With SG4, we obtain for Sc6Ir3RuTl2 [I4mm] a unit-cell volume of 439.5 Å³, a number of formula units Z of 2 and a volume per atom of 18.31 Å³.

With GGA-PBE, we obtain for PtAuZn2 [I4/mmm] a cell volume V of 122.5 Å³, a number of formula units Z of 2 and a volume per atom of 15.31 Å³.

With r²SCAN, we obtain for Rb2KNaO2 [Ibam, #72] a conventional cell volume of 485.8 Å³ and a number of atoms in the cell of 24.

Calculations on InGa2P3 [I-4m2, #119] with r²SCAN yield a volume of the unit cell (12 atoms) of 263.6 Å³ and a volume per atom of 21.97 Å³.